DFT results

Compound	Space group	System	Theory	Highest phase-matchable effective SHG coefficient at 1064 nm [pm/V]	NLO FOM d²/n³ (phase-matched, 1064 nm) [pm²/V²]	d_powder(1064 nm) [pm/V]	d_max at 1064 nm for E(2ω) ∥ E(ω) [pm/V]
Na3HfNbSi3O12	Cc, monoclinic	wavelength: 1064	at 1064 nm, r2SCAN carried to HSE06's gap by Miller's rule	0.00	0.00	0.59	1.05